1. SrCu3Ge in P4/nmm, tetragonal: r2SCAN Cu 3d orbital occupancy per atom 9.8, band center ε_3d − E_F of occupied Cu states -3.22 eV, Ge 4s orbital occupancy per atom 1.6, band center ε_4s − E_F of occupied Ge states -9.10 eV, Ge 4p orbital occupancy per atom 3.7, band center ε_4p − E_F of occupied Ge states -3.28 eV
2. MoTeS in R3m, rhombohedral, temperature: 600 K: r2SCAN+rVV10 phononic part of the thermal conductivity for heat flow along the crystallographic a axis 21 W/mK, phonon thermal conductivity along b 21 W/mK, κ_L,c 1.5 W/mK
3. Ti3Ta2MoB4 in Amm2, orthorhombic: r2SCAN elastic modulus c11 436 GPa, elastic modulus c12 136 GPa, elastic modulus c13 132 GPa, elastic modulus c22 472 GPa, elastic modulus c23 131 GPa, elastic modulus c33 427 GPa
4. cubic GaAs, tin incorporated on the arsenic sublattice (Sn(As)): r2SCAN with HSE06 band edges transition level ε(0/+1) measured from the VBM 0.00 eV, transition level ε(0/+1) measured down from the CBM 1.35 eV, transition level ε(−1/0) measured from the VBM 0.42 eV, transition level ε(−1/0) measured down from the CBM 0.93 eV; vs observed: GaAs (F-43m): defect level below the conduction band 0.006 eV (for Sn, simple donor), defect level below the conduction band 0.006 eV (for Sn, shallow donor), defect level above the valence band 171 meV (for Sn, acceptor, As site), defect level above the valence band 167 meV (for Sn, acceptor, As site)
5. Mg3NiPt2In3 in P-62m, hexagonal: r2SCAN imaginary part of the dielectric constant due to interband transitions at 0.5 eV 89, imaginary part of the dielectric constant due to interband transitions at 0.75 eV 50, imaginary part of the dielectric constant due to interband transitions at 1 eV 40, imaginary part of the dielectric constant due to interband transitions at 1.25 eV 41, imaginary part of the dielectric constant due to interband transitions at 1.5 eV 30, imaginary part of the dielectric constant due to interband transitions at 2 eV 17
6. Ni2InSeS2 in Cc, monoclinic: HSE06 theoretical band gap 1.36 eV
7. EuPd3Al2 in P6/mmm, hexagonal: r2SCAN ΔH_f -0.88 eV/atom
8. Rh2ZrAl in Fm-3m, cubic: r2SCAN (remark: elastically unstable) calculated density 8.62 g/cm³